Task: estimate the DFT-r2SCAN result for WMo in Fd-3m.
Answer: ε″ (interband, 3 eV) 24 and ε″ (interband, 5 eV) 27

Q: What does DFT-PBEsol give for Sc<sub>2</sub>Zr<sub>2</sub>O<sub>7</sub> (010) in C2/m (4.4 Å film)?
A: The surface formation energy is 1.13 J/m^2.

Task: estimate the DFT-r2SCAN result for Hf<sub>5</sub>Au in C2/m.
Answer: ⟨d<sub>NN</sub>⟩ (Hf site, 14-fold coordination) 3.255 Å

Task: estimate the DFT-r2SCAN result for Sc3Pt4Ge4 in Immm.
Answer: N(E<sub>F</sub>) 0.34 per eV per atom

Task: estimate the r2SCAN+rVV10 with HSE06 band edges result for rhombohedral Sb<sub>2</sub>Te<sub>3</sub>(0001) grown on cubic HfO<sub>2</sub>(111).
Answer: valence band lineup (film measured from the substrate) 3.18 eV and conduction band lineup (film measured from the substrate) -2.04 eV

Q: What does r2SCAN+U give for Ca<sub>2</sub>Co<sub>3</sub>O<sub>8</sub> in P6<sub>3</sub>mc?
A: The net spin moment is 0.23 μB/atom.

Q: What does r2SCAN+rVV10 give for a-BAlGeSiO<sub>x</sub> (B:Al:Ge:Si = 55:24:12:9) (remark: a learned potential made the glass; the cells have voids)?
A: The c<sub>v</sub> (harmonic, 100 K) is 0.289 J g⁻¹ K⁻¹, the c<sub>v</sub> (harmonic, 150 K) is 0.432 J g⁻¹ K⁻¹, the c<sub>v</sub> (harmonic, 200 K) is 0.557 J g⁻¹ K⁻¹, the c<sub>v</sub> (harmonic, 250 K) is 0.664 J g⁻¹ K⁻¹, the c<sub>v</sub> (harmonic, 300 K) is 0.756 J g⁻¹ K⁻¹ and the c<sub>v</sub> (harmonic, 400 K) is 0.899 J g⁻¹ K⁻¹.

Task: estimate the DFT-r2SCAN result for Pt4Cu3Ga in P4/mmm.
Answer: average imaginary part of the interband relative permittivity (800–2500 nm) 34